Computed values

1. Nb2SiSb3 in P-4m2: r²SCAN-L cell volume per atom 20.5 A^3/atom
2. triclinic Li5Ni2(PO4)3 in P-1, no. 2: r²SCAN+U cell volume per atom 10.4 A^3/atom